Computed values

formula; space group; theory; result
Y3Au4; R-3; GGA-PBEsol; unit cell volume (hexagonal axes, Z = 6) 909.9 Å³
BaSnTe2; R-3m; GGA-PBEsol; "unit cell volume (hexagonal axes) 439.1 Å³; number of atoms in the cell 12"